Simulation summary

Within DFT (r2SCAN), Y2ZrN3 in P-3m1, #164 is found to have a unit cell volume (Z = 1) of 81.66 Å³.

Within DFT (r2SCAN), K3Ca2La3S8 in R-3m is found to have a conventional cell volume (hexagonal axes) of 1319 Å³ and a number of formula units Z of 3.

Within LAK, BiVO2(SeO3)2 in P2_1/c, #14 is found to have a volume of the conventional unit cell (96 atoms) of 1369 Å³ and a volume per atom of 14.26 Å³.

Pb16PdZr3Ti12O48 in Pm, #6 was studied in r²SCANh, where its cell volume (80 atoms) equals 1077 Å³.

CdGaPSe in R3m, #160 was studied in PET-OMat-S (machine-learned potential), where its unit cell volume (hexagonal axes) equals 298.1 Å³, its number of atoms in the cell equals 12 and its volume per atom equals 24.84 Å³.

Within r²SCAN+rVV10, Cu3PdSbSe5 in Pma2, #28 is found to have a volume of the conventional unit cell (40 atoms) of 849.2 Å³.

Within PBEsol+U, Gd2B in R-3m is found to have a unit cell volume (hexagonal axes, 9 atoms) of 221.7 Å³.

BI3 in P63/m was studied in r²SCAN+rVV10, where its unit cell volume equals 303.6 Å³, its number of atoms in the cell equals 8 and its volume per atom equals 37.95 Å³.

CaCuPd3Zn2 in Fmm2, #42 was studied in PET-OMAD-S (machine-learned potential), where its conventional cell volume equals 435.4 Å³ and its number of atoms in the cell equals 28.

Within PET-MAD-S 1.6 (machine-learned potential), M'-yttrium tantalate in P2/c, #13 is found to have a unit cell volume (Z = 2) of 147.1 Å³.

Within DFT (r2SCAN), VNi15In4 in P4/mmm, #123 is found to have a cell volume of 245.0 Å³ and a number of formula units Z of 1.

Within rev-vdW-DF2, Ga2SnBr8 in C2/m is found to have a unit cell volume of 750.6 Å³ and a number of atoms in the cell of 22.

Within r²SCAN+rVV10, RbLaSiSe4 in P2_1/m, #11 is found to have a volume of the unit cell (Z = 2) of 415.0 Å³ and a volume per atom of 29.64 Å³.

Within DFT (r2SCAN), CoNi3Si8 in Pm-3m, #221 is found to have a volume of the conventional unit cell (Z = 1) of 153.2 Å³.

Within PET-OMAD-S (machine-learned potential), Sr2Cd4AlInSi2 in C2, #5 is found to have a volume of the unit cell of 462.6 Å³ and a number of atoms in the cell of 20.

Within r²SCAN+rVV10, CdCrF6 in R-3 is found to have a conventional cell volume (hexagonal axes, 24 atoms) of 304.7 Å³.

Y3Ni4Sn4 in Immm, #71 was studied in MACE-MPA-0 (machine-learned potential), where its cell volume V equals 442.4 Å³ and its number of formula units Z equals 2.

Within rVV10, K2Sc2Bi2S in I4/mmm is found to have a unit cell volume of 442.9 Å³ and a number of atoms in the cell of 14.

Hg4Te3Se in P-43m was studied in DFT-LDA, where its conventional cell volume equals 257.8 Å³ and its number of atoms in the cell equals 8.

Within DFT (r2SCAN), BaSr6Ca8 in R-3, #148 is found to have a volume of the conventional unit cell (hexagonal axes) of 2262 Å³, a number of formula units Z of 3 and a volume per atom of 50.27 Å³.

Li2AlBSe4 in I-4, #82 was studied in r²SCAN+D4, where its cell volume equals 324.8 Å³ and its number of atoms in the cell equals 16.

Within DFT (r2SCAN), LiCdPtSn in F-43m, #216 is found to have a volume of the conventional unit cell (Z = 4) of 280.4 Å³.

Within BEEF-vdW, TiAg3 in I4/mmm, #139 is found to have a cell volume of 144.0 Å³, a number of formula units Z of 2 and a volume per atom of 18.00 Å³.

B4 magnesium sulfide was studied in DFT (r2SCAN), where its unit-cell volume (4 atoms) equals 90.72 Å³ and its volume per atom equals 22.68 Å³.